DFT results

Calculations on C on O's site next to interstitial H in bixbyite In2O3 (space group Ia-3) with hybrid DFT (HSE06) (remark: the host may rearrange around C_O–H_i(+3)) yield a M_tot (q = +3) of 0 Bohr magnetons.
With hybrid DFT (HSE06), we obtain for Mg on Sc's site next to Mg on Sc's site in cubic Sc2O3 (space group Ia-3) (remark: the host may rearrange around Mg_Sc–Mg_Sc(+2)) a M_tot (q = +2) of 2 Bohr magnetons.
Calculations on Ga on Al's site next to Sc on Al's site in wurtzite AlN (space group P63mc) with hybrid DFT (HSE06) yield a M_tot (q = 0) of 0 Bohr magnetons.
With hybrid DFT (HSE06), we obtain for Al substituting for Zr next to Sc substituting for Hf in ordered Hf0.5Zr0.5O2 (space group Pc) (ordered alloy phase) (remark: Al_Zr–Sc_Hf can rearrange into a lower defect) a M_tot (q = -2) of 0 Bohr magnetons.
Calculations on Be substituting for B next to a missing B atom in zinc blende BN with hybrid DFT (HSE06) (remark: Be_B–v_B can rearrange into a lower defect) yield a M_tot (q = -1) of 3 Bohr magnetons and a M_tot (q = -2) of 2 Bohr magnetons.
Calculations on a missing Sr atom in tetragonal SrTiO3 with hybrid DFT (HSE06) (remark: sensitive to the host's soft mode; the perfect host can distort, which the reference lacks; the host may rearrange around v_Sr(0)) yield a M_tot (q = 0) of 0 Bohr magnetons.
Calculations on a C substitutional next to a Ga substitutional in Ge with hybrid DFT (HSE06) yield a M_tot (q = -1) of 0 Bohr magnetons.
Calculations on Ga substituting for Zn next to Si substituting for Zn in O1 Zn1 with hybrid DFT (HSE06) yield a M_tot (q = +3) of 0 Bohr magnetons.
With hybrid DFT (HSE06), we obtain for Mg substituting for Si next to H at an interstitial site in 4H-SiC a M_tot (q = +1) of 2 Bohr magnetons, a M_tot (q = 0) of 1 Bohr magnetons and a M_tot (q = -1) of 0 Bohr magnetons.
With hybrid DFT (HSE06), we obtain for Si substituting for Zr next to a missing Zr atom in m-ZrO2 (remark: the host may rearrange around Si_Zr–v_Zr(0); another spin is within 0.1 eV) a M_tot (q = 0) of 0 Bohr magnetons.
Calculations on Ti on Si's site next to interstitial H in β-Si3N4 (space group P63/m) with hybrid DFT (HSE06) (remark: some electrons of Ti_Si–H_i(-3) may be the host's own) yield a M_tot (q = -3) of 0 Bohr magnetons.
Calculations on Si on Hf's site in monoclinic HfO2 (space group P21/c) with hybrid DFT (HSE06) (remark: some electrons of Si_Hf(-2) may be the host's own) yield a M_tot (q = -2) of 0 Bohr magnetons.
Calculations on C substituting for O next to Fe substituting for Ga in monoclinic Ga2O3 with hybrid DFT (HSE06) yield a M_tot (q = +3) of 4 Bohr magnetons, a M_tot (q = +1) of 4 Bohr magnetons, a M_tot (q = 0) of 5 Bohr magnetons and a M_tot (q = -1) of 4 Bohr magnetons.
Calculations on Cl substituting for O next to N substituting for O in sapphire (Al2O3) with hybrid DFT (HSE06) yield a M_tot (q = +2) of 0 Bohr magnetons, a M_tot (q = +1) of 1 Bohr magnetons and a M_tot (q = 0) of 0 Bohr magnetons.
With hybrid DFT (HSE06), we obtain for Cd substituting for Ga next to In substituting for Ga in Ga1 N1 a M_tot (q = +1) of 2 Bohr magnetons, a M_tot (q = 0) of 1 Bohr magnetons and a M_tot (q = -1) of 0 Bohr magnetons.
With hybrid DFT (HSE06), we obtain for Al substituting for Sn next to Al substituting for Sn in rutile SnO2 (space group P4_2/mnm) a M_tot (q = +1) of 3 Bohr magnetons, a M_tot (q = 0) of 2 Bohr magnetons, a M_tot (q = -1) of 1 Bohr magnetons and a M_tot (q = -2) of 0 Bohr magnetons.
Calculations on Cl substituting for S in 2H-MoS2 with hybrid DFT (HSE06) yield a M_tot (q = +1) of 0 Bohr magnetons and a M_tot (q = 0) of 1 Bohr magnetons.
With hybrid DFT (HSE06), we obtain for Li substituting for Mg next to a missing Mg atom in Mg1 O1 (remark: the host may rearrange around Li_Mg–v_Mg(+1)) a M_tot (q = +1) of 2 Bohr magnetons.
Calculations on Mg substituting for Ga next to Zn substituting for Ga in Ga1 P1 with hybrid DFT (HSE06) yield a M_tot (q = -1) of 1 Bohr magnetons and a M_tot (q = -2) of 0 Bohr magnetons.
Calculations on Mg substituting for Cu next to Zn substituting for Cu in cuprite (Cu2O) with hybrid DFT (HSE06) (remark: the host may rearrange around Mg_Cu–Zn_Cu(+1)) yield a M_tot (q = +1) of 1 Bohr magnetons.
With hybrid DFT (HSE06), we obtain for N substituting for Te next to P substituting for Te in Te1 Zn1 (remark: the host may rearrange around N_Te–P_Te(+2); another spin is within 0.1 eV) a M_tot (q = +2) of 2 Bohr magnetons.
With hybrid DFT (HSE06), we obtain for Ag substituting for Zn next to a missing S atom in zinc blende ZnS a M_tot (q = +1) of 0 Bohr magnetons and a M_tot (q = -1) of 0 Bohr magnetons.
With hybrid DFT (HSE06), we obtain for P substituting for Si next to a missing Si atom in zircon-type ZrSiO4 (remark: the host may rearrange around P_Si–v_Si(+3); P_Si–v_Si(+3) has rearranged away from the named sites; P_Si–v_Si can rearrange into a lower defect; a lower state of P_Si–v_Si(+3) may be missing) a M_tot (q = +3) of 4 Bohr magnetons.
With hybrid DFT (HSE06), we obtain for Zn substituting for Ga next to a missing Ga atom in As1 Ga1 (remark: Zn_Ga–v_Ga(0) can rearrange into a lower defect; the host may rearrange around Zn_Ga–v_Ga(0); Zn_Ga–v_Ga can rearrange into a lower defect) a M_tot (q = 0) of 2 Bohr magnetons.
With hybrid DFT (HSE06), we obtain for a Pt substitutional next to a Se substitutional in Si a M_tot (q = +2) of 0 Bohr magnetons and a M_tot (q = +1) of 1 Bohr magnetons.
Calculations on Ga substituting for Sn next to H at an interstitial site in alpha-SnO with hybrid DFT (HSE06) yield a M_tot (q = 0) of 0 Bohr magnetons.
With hybrid DFT (HSE06), we obtain for a missing O atom next to H at an interstitial site in Ga1 In1 O4 Zn1 (space group P2/m) (ordered alloy phase) a M_tot (q = +1) of 0 Bohr magnetons.
Calculations on B substituting for Be next to F substituting for O in wurtzite BeO (space group P6_3mc) with hybrid DFT (HSE06) (remark: B_Be–F_O can rearrange into a lower defect) yield a M_tot (q = +2) of 0 Bohr magnetons, a M_tot (q = +1) of 1 Bohr magnetons, a M_tot (q = 0) of 0 Bohr magnetons, a M_tot (q = -1) of 1 Bohr magnetons and a M_tot (q = -2) of 0 Bohr magnetons.